formula  symmetry  theory  result
Sr4Nb2O9  P1, no. 1  r2SCAN  per-atom electron population of the occupied Nb(4d) states 2.6; VBM-referenced center of mass of the occupied Nb 4d partial DOS -3.95 eV; per-atom electron population of the occupied O(2p) states 5.1; VBM-referenced center of mass of the occupied O 2p partial DOS -2.41 eV
TiPd4Au4  I4/mmm, no. 139  r2SCAN  formation energy -0.4 eV/atom
Cs2KTlO3  C2/m, no. 12  r2SCAN+rVV10 shifted to the HSE06 gap  direct absorption onset at α = 1 μm⁻¹ 3.06 eV; calculated absorption edge offset above Eg 0.07 eV; direct absorption onset at α = 10 μm⁻¹ 3.48 eV; α at 589 nm (direct transitions only) 0.00 per μm; η_max of an ideal 0.5 μm thick solar cell (direct transitions only) 3.7 %
Y3NiLi2Al3  P-62m, no. 189  r2SCAN  net magnetic moment μ 0.2 μB per atom